r²SCAN+U run on Cu6SnO8 (space group Fm-3m) finished: elastic shear modulus = 42 GPa, E = 115 GPa
r²SCAN run on Cs2MgH4 (space group I4/mmm) finished: m_e* in the ab plane = 0.47 mₑ, electron effective mass m_e* along the c direction = 0.45 mₑ
perturbation theory (r²SCAN) run on AuSbSe (space group Pca2₁) finished: ε_∞ used in AMSET = 16.5
r²SCAN run on ordered Hf₀.₅Ti₀.₅Zn₃ (space group P4/mmm) (remark: metallic, and in good metals electrons carry most of the heat) finished: B/G ratio = 2.56, longitudinal speed of sound = 4.48 km s⁻¹, shear sound velocity = 2.27 km s⁻¹, mean sound velocity v_m = 2.55 km s⁻¹, characteristic Debye temperature Θ = 305 K, theoretical minimum κ_L = 0.81 W m-1 K-1
r²SCAN run on P₄V (space group C2/c) finished: specific heat capacity at room temperature = 0.593 J g⁻¹ K⁻¹
r²SCAN run on GdBi2AuO6 (space group P2/m), at 300 K finished: median phonon MFP for thermal transport = 37 nm, median group velocity v_g of the heat carriers = 2.1 km s⁻¹, median heat-carrier lifetime = 16 ps
r²SCAN run on CrH₆Li₃ (space group R3̄c) finished: Cr quadrupolar coupling constant C_Q (absolute value) = 2.70 MHz, highest-frequency Cr NQR line = 1.35 MHz, V_zz(H) = 0.81 ×10²¹ V/m², asymmetry parameter η of the H EFG tensor = 0.28, H quadrupolar coupling constant C_Q (absolute value) = 0.056 MHz, highest-frequency H NQR line = 0.046 MHz
r²SCAN+U+rVV10 and HSE06 run on CdCl2-type Cl₂Ni finished: highest LO frequency of the IR-active modes = 301 cm^-1
r²SCAN run on F₄Hf (space group I4₁/amd) finished: Hf–F nearest-neighbor distance = 2.05 Å
PET-MAD-S 1.6 (machine-learned potential) run on AuBi₃Cu₂Sr₆ (space group Immm) finished: ΔH_f = -0.69 eV per atom
r²SCAN run on ReSSe (space group F4̄3m) finished: harmonic average of the effective mass of holes over crystal directions = 0.536 mₑ, maximum zone-centre vibrational frequency of the computational cell = 473.5 cm^-1
HSE06 run on CdInLiP₂ (space group P4̄m2) finished: assured N_v*K* for holes (HSE06) = 1.7, assured DOS mass m_d* for holes from HSE06 = 0.58 mₑ, N_v*K* (electrons, HSE06) = 0.9, m_e* (HSE06, lightest direction) = 0.10 mₑ, largest principal electron effective mass (HSE06) = 0.11 mₑ, minimum vertical separation between the two lowest conduction bands near the CBM (HSE06) = 0.67 eV
r²SCAN with HSE06 band edges run on Cu₂Se₄SnZn (space group I4̄2m), zinc vacancy defect (remark: further charges may be stable) finished: transition level ε(−1/−2) measured from the VBM = 0.20 eV, transition level ε(−1/−2) measured down from the CBM = 0.40 eV
r²SCAN run on Ag₃AsCa₂O₆ (space group C2/m) finished: electron polaron coupling constant α = 0.931, stabilisation energy of the electron polaron = 62 meV, polaron mass for electrons = 0.57 mₑ, Fröhlich polaron coupling constant for holes = 1.79, hole-polaron binding energy E_b = 121 meV, effective mass of the hole polaron = 2.4 mₑ
r²SCAN+rVV10 run on La2YP2 (space group P4/mbm) finished: magnetic moment at the La site = 0.05 μ_B, magnetic moment at the Y site = 0.08 μ_B
r²SCAN+rVV10 run on α-Ta(110) deposited on tetragonal LaOCl(001) finished: minimum distance across the interface d_min = 2.54 Å, interface dipole Δ = 1.23 eV
r²SCAN+rVV10 run on Li2SrCaBi2 (space group P-3m1) finished: electron effective mass = 0.39 mₑ
r²SCAN+rVV10 run on C₁₂H₈Cl₂N₄Ni (space group Fdd2) finished: V_zz(Ni) = -6.54 ×10²¹ V/m², asymmetry parameter η of the Ni EFG tensor = 0.00, Ni quadrupolar coupling constant C_Q (absolute value) = 25.6 MHz, highest-frequency Ni NQR line = 12.8 MHz, V_zz(Cl) = -8.62 ×10²¹ V/m², asymmetry parameter η of the Cl EFG tensor = 0.40
LDA run on Mo₂PtTi₃ (space group P4/mmm), (110) face, 8.9 Å film finished: computed VBM–CBM gap = 0.00 eV
RPBE run on Cu₂NiSiTe₄ (space group I4̄2m), (112) face finished: DFT (RPBE) adsorption energy for H* = 0.25 eV
r²SCAN run on Co₃Si₅Tm₂ (space group C2/c) finished: Fermi-level density of states = 0.37 per eV per atom
r²SCAN run on CdK₂S₄Sn (space group I4̄2m), +0.5% biaxial strain in the (110) plane (remark: without LO-TO splitting) finished: highest-frequency Γ mode without LO–TO splitting = 354 cm^-1
r²SCAN+rVV10 run on C4H5GdN2O7S (space group P21/c) finished: area-normalized exfoliation energy = 53.4 meV/Å^2, E_exfoliation = 52 meV per atom, exfoliation energy without layer relaxation = 67.2 meV/Å^2, single-layer ionisation potential = 4.61 eV
r²SCAN + SOC run on Ga₂MoO₆ (space group P4₂/mnm), holes in the valence band (remark: The undoped crystal's own electrons and holes change the coefficient by 10 μV/K or more up to 10¹⁸ per cm³ at 900 K, and the second set's often at heavier doping and lower temperature too. Those values hang on the gap, and on giving electrons and holes the same relaxation time. r2SCAN usually makes a gap too narrow. HSE06 gives these bands a gap of 2.00 eV) finished: S at carrier concentration 1e+18 cm⁻³ and T = 600 K = 656 μV K⁻¹, S at carrier concentration 1e+19 cm⁻³ and T = 600 K = 458 μV K⁻¹, S at carrier concentration 1e+20 cm⁻³ and T = 600 K = 264 μV K⁻¹, S at carrier concentration 1e+21 cm⁻³ and T = 600 K = 101 μV K⁻¹
r²SCAN run on As₂Ni₄SbSr (space group P4/mmm) finished: V_zz(As) = -0.31 ×10²¹ V/m², asymmetry parameter η of the As EFG tensor = 0.00, As quadrupolar coupling constant C_Q (absolute value) = 2.30 MHz, highest-frequency As NQR line = 1.15 MHz
r²SCAN+rVV10 run on amorphous Sb-S-Te-Se (24 at.% S, 24 at.% Te and 14 at.% Se, balance Sb) (remark: a learned potential made the glass) finished: ρ = 5.090 g/cm³, E = 20.111 GPa, average distance between bonded atoms = 2.685 Å, formation energy = -0.127 eV per atom
r²SCAN run on ordered TiGe₀.₅Si₁.₅ (space group Pmmn) finished: S11 at 0 K = 4.41 1/TPa, S22 at 0 K = 3.89 1/TPa, S33 at 0 K = 6.51 1/TPa, S12 at 0 K = -1.14 1/TPa, S13 at 0 K = -1.12 1/TPa, S23 at 0 K = -1.01 1/TPa
LDA run on TiP-type AsHf (space group P6₃/mmc), +3% biaxial strain in the (0001) plane finished: volume = 19.5 Å^3/atom
r²SCAN run on SrCu3Zn2 (space group P6/mmm) finished: D(E) averaged from about 0.2 eV below to about 0.2 eV above E_F = 0.319 states/eV per atom, intraband plasma frequency ω_p (isotropic average) = 6.599 eV, in-plane Drude plasma frequency = 5.492 eV, intraband plasma frequency ω_p (E ∥ c) = 8.385 eV, direction-averaged resistivity scaling figure of merit (ρ_0λ) = 10.87 10⁻¹⁶ Ω m², (ρλ)_ab = 14.60 10⁻¹⁶ Ω m²
r²SCAN+rVV10 run on CdS (space group Pm3̄n) finished: electron effective mass m_n* (density of states) = 0.20 mₑ, N_c at room temperature = 2.2e+18 cm^-3, energy separation between the two lowest conduction bands = 1.95 eV, hole effective mass = 0.77 mₑ, m_h* (DOS) = 2.7 mₑ, N_v at room temperature = 1.1e+20 cm^-3 [expt.: CdS (P63mc): hole mass 0.8 m_e (density-of-states)]
r²SCAN run on Cu₄Te₄Ti (space group I4̄2m), -0.75% uniaxial strain along [110] finished: average transverse strain = 0.190 %
r²SCAN+rVV10 run on monoclinic MoO₂(101̄) deposited on rhombohedral LaAlO₃(0001) (remark: this method failed a lab check: work of separation) finished: work of separation = 2.67 J/m²